Simulation summary

Ni3 O4 Sr1 [Pm-3n, No. 223], lattice fixed to that of CaNi3O4 by HSE03 => net moment 0.0 μB per atom
LiRuO3 [P21/c] by PBEsol (remark: doubtful) => net moment 0.0 μB per atom
Ce1 Ge1 Ti1(100) slab [P4/nmm, No. 129], 8.0 Å thick by GAM => net moment 0.6 μB per atom
As1 Ba1 Fe2 Sb1 [I4mm, No. 107], lattice fixed to that of BaMn2SbAs by LDA => net moment 0.1 μB per atom
Cu1 Ga2 Nb1 [P4/mmm, No. 123] by r²SCAN+rVV10 => net moment 0.0 μB per atom
O6 Sr1 Te1 Zr1 [P312, No. 149] by r²SCAN => net moment 0.0 μB per atom
Np1 Se6 Tl8 [R-3, No. 148] by r²SCAN+rVV10 => net moment 0.0 μB per atom
Ba2CrVSO5 [I4mm], on the lattice of Ba2CrNbSO5 by PBEsol => net moment 0.3 μB per atom
P3 Te2 Zr4 [P-3m1, No. 164] by r²SCAN+D4 => net moment 0.0 μB per atom
O2 Sn1 Sr1 [Pbca, No. 61] by r²SCAN => net moment 0.0 μB per atom
Ge2 Ni11 Se4 [P-4m2, No. 115] by r²SCAN+rVV10 (remark: the magnetic order is undecided) => net moment 0.0 μB per atom
Cu1 Lu2 O4 [I4/mmm, No. 139] by r²SCAN+U => net moment 0.0 μB per atom
Ca1 F6 Sb1 [R-3, No. 148] by r²SCAN => net moment 0.0 μB per atom
ThPdSn [F-43m] by r²SCAN => net moment 0.0 μB per atom
Al3 Fe4 Ge1 [P4/mmm, No. 123] by r²SCAN => net moment 0.0 μB per atom
Cl8 Co2 Np1 [C2/c, No. 15] by r²SCAN+U+rVV10 => net moment 0.3 μB per atom